crystal; symmetry; functional; remark; total magnetic moment [μB per formula unit]
rhombohedral RbTiF5; No. 155; r2SCAN+U; -; 0.00
cubic Ba2PbWO6; No. 225; r2SCAN meta-GGA; -; 0.00
B2 CsCl; -; r2SCAN meta-GGA; -; 0.00
cubic LiReO4; No. 216; DFT (PBE); -; 0.00
rhombohedral BaCuF4; No. 148; r2SCAN meta-GGA; -; 1.00
NbPtIn; F-43m; r2SCAN meta-GGA; -; 0.00
cubic Rb2PbCl6; No. 225; HSEsol; -; 0.00
Ga3SiCN3; Pm; r2SCAN meta-GGA; -; 0.00
monoclinic GaP3N6; No. 4; r2SCAN+rVV10; -; 0.00
cubic Bi13O20; No. 197; r2SCAN+rVV10; the magnetic order is undecided; 1.00
hexagonal CuTiS2; No. 194; r2SCAN+rVV10; the magnetic order is undecided; 0.99
CoPt3; Pm-3m; WC; -; 2.79
trigonal Mg2VO3; No. 164; r2SCAN meta-GGA; -; 0.00
CdZnIn4Sn2As8; P-4; rev-vdW-DF2; -; 0.00
monoclinic FeCo4Ni8; No. 12; HSE06 hybrid DFT; -; 17.04
YLF (LiYF4); -; r2SCAN+rVV10; -; 0.00
La3CuSnSe3; Cc; r2SCAN meta-GGA; -; 0.00
orthorhombic CoNiInSb; No. 51; AM05; another spin order may be lower; 0.75
tetragonal Sc2BeSi2; No. 127; DFT (PBE); -; 0.00
cubic MgRh2S4; No. 227; r2SCAN+rVV10; -; 0.00
tetragonal Zr2Co3NiSi4; No. 115; vdW-DF-cx; -; 0.17
Heusler Cu2TiIn; -; r2SCAN meta-GGA; -; 0.00
K3CrF7; P4/mbm; revPBE; another spin order may be lower; 2.00
ZrCo2Sb2; I4/mmm; SOGGA; another spin order may be lower; 1.04